1. AuS (P2_1/c, no. 14): DFT (r2SCAN) cell volume V 166.6 Å³, number of formula units Z 4, volume per atom 20.83 Å³
2. WCl4 (C2/m, no. 12): MACE-MPA-0 (a learned potential that was trained on PBE), at its own relaxed structure and not DFT's (remark: in space group Immm) conventional cell volume (20 atoms) 575.6 Å³
3. Ta3PtSi4 (Pm, no. 6): DFT (r2SCAN) volume of the unit cell (8 atoms) 122.0 Å³, volume per atom 15.25 Å³
4. HfZr2TiO8 (P-42m, no. 111): optPBE-vdW cell volume 133.2 Å³, number of formula units Z 1
5. Hf3GeO8 (P2, no. 3): DFT-PBE unit-cell volume (12 atoms) 140.6 Å³, volume per atom 11.72 Å³
6. Sc4ZrAg (P4/mmm, no. 123): DFT (r2SCAN) unit cell volume (Z = 1) 137.9 Å³
7. GaAl3N3P (Amm2, no. 38): PET-OMat-S (machine-learned potential) unit cell volume 208.2 Å³, number of formula units Z 2, volume per atom 13.01 Å³
8. LiIO3 (P63): r2SCANh cell volume V 132.4 Å³, number of atoms in the cell 10